DFT results

Pr2Pt2In (space group P4/mbm) by r2SCAN meta-GGA -> DOS at E_F 0.61 per eV per atom
MgIn5O8 (space group F-43m) by N12 -> density of states N(E) averaged over approximately E_F ± 0.4 eV 0.082 states/eV per atom
Y4MgV3O12 (space group P-1) by r2SCAN+U -> stiffness coefficient c44 112 GPa, stiffness coefficient c55 88.0 GPa, stiffness coefficient c66 92.7 GPa, stiffness coefficient c14 -4.3 GPa, stiffness coefficient c15 0.4 GPa, stiffness coefficient c16 6.0 GPa
beta-Hg(IO3)2 by r2SCAN+rVV10 -> energy above the convex hull 0.0 meV per atom, energy of cohesion 2.70 eV atom⁻¹, calculated density 6.56 g/cm3, SOC-corrected formation energy -0.381 eV atom⁻¹